Calculated properties

[r2SCAN+rVV10] Bi2Sn6AuNi (C2, No. 5): unit-cell volume (20 atoms) = 496.8 Å³, volume per atom = 24.84 Å³
[rev-vdW-DF2] PbGeS3 (P2_1/c, No. 14): unit-cell volume = 497.6 Å³, number of formula units Z = 4
[GFN1-xTB (tight binding)] HfSi4C5 (R3m, No. 160): unit-cell volume (hexagonal axes, 30 atoms) = 367.9 Å³
[MACE-MPA-0 (machine-learned potential)] TiAl5 (C2/m): unit-cell volume (Z = 2) = 193.5 Å³
[PBEsol] ScInGa2O6 (P-3m1): unit-cell volume (10 atoms) = 112.4 Å³
[PBEsol] Al2Pt4LaMg (R-3m, No. 166): unit-cell volume (hexagonal axes) = 421.0 Å³, number of formula units Z = 3
[PET-OMat-S (machine-learned potential)] TaV2C2 (C2/c, No. 15): unit-cell volume = 226.0 Å³, number of formula units Z = 4
[r2SCAN+rVV10] C14H10N4O4 (P-1, No. 2): unit-cell volume (Z = 1) = 318.7 Å³
[PET-OMat-S (machine-learned potential)] GaAl2B3N6 (Cm, No. 8): unit-cell volume (Z = 2) = 203.6 Å³
[HSE06] Mo4RuNb (Cmm2, No. 35): unit-cell volume (Z = 2) = 186.3 Å³
[r2SCAN] ScWB4 (Immm): unit-cell volume = 108.7 Å³, number of atoms in the cell = 12
[vdW-DF] Sn4In4AgCu (Amm2, No. 38): unit-cell volume = 549.0 Å³, number of atoms in the cell = 20, volume per atom = 27.45 Å³
[r2SCAN+rVV10] SnCoZr (P-62m, No. 189): unit-cell volume = 157.1 Å³, number of atoms in the cell = 9, volume per atom = 17.46 Å³
[EAM (force field)] TaW (R-3m): unit-cell volume (hexagonal axes, Z = 3) = 105.1 Å³, volume per atom = 17.52 Å³
[PET-OMat-S (machine-learned potential)] InTaTi2 (P4/mmm, No. 123): unit-cell volume (4 atoms) = 74.20 Å³
[r2SCAN] Ni3Fe4 (P-1, No. 2): unit-cell volume (Z = 2) = 157.6 Å³